Computed values

AuPd in P$\bar{6}$m2, hexagonal was studied in r2SCAN meta-GGA, where its volume of the unit cell equals 32.58 Å³ and its number of formula units Z equals 1. Within r2SCAN meta-GGA, Sn$_6$ON$_7$ in R3m, rhombohedral is found to have a volume of the unit cell (hexagonal axes, Z = 3) of 570.8 Å³ and a volume per atom of 13.59 Å³. Within DFT (PBE), TiMo3CN3 in P3m1 is found to have a volume of the unit cell (Z = 1) of 81.52 Å³. Within DFT (PBEsol), Hf3WCN3 in Amm2 is found to have a volume of the unit cell (16 atoms) of 179.2 Å³. Ba2SiS4 in Pnma was studied in r2SCAN meta-GGA, where its volume of the unit cell (Z = 4) equals 743.1 Å³ and its volume per atom equals 26.54 Å³. Within r2SCAN meta-GGA, ScInMoO$_6$ in Pnc2, orthorhombic is found to have a volume of the unit cell (Z = 4) of 424.4 Å³. Within DFT (PBEsol), Li$_2$MgHgN$_2$ in R3m, rhombohedral is found to have a volume of the unit cell (hexagonal axes) of 209.8 Å³, a number of formula units Z of 3 and a volume per atom of 11.65 Å³. Within HSE06 hybrid DFT, HfZnAs2 in I-42d is found to have a volume of the unit cell (16 atoms) of 409.9 Å³. Within SevenNet-0 (machine-learned potential), Fe$_2$Co$_3$Cu$_3$ in P4mm, tetragonal is found to have a volume of the unit cell of 91.33 Å³ and a number of atoms in the cell of 8. Within WC, Hg$_3$Ag in Pmm2, orthorhombic (remark: doubtful: it relaxed to a cell whose proportions differ from the given one's by over 8%) is found to have a volume of the unit cell (Z = 1) of 75.85 Å³. Within r2SCAN meta-GGA, NaMgZnBeScSe5 in P1 is found to have a volume of the unit cell (Z = 4) of 858.0 Å³. Within r²SCAN+rVV10, RbLiSb$_2$O$_6$ in P$\bar{1}$, triclinic is found to have a volume of the unit cell (20 atoms) of 275.6 Å³ and a volume per atom of 13.78 Å³.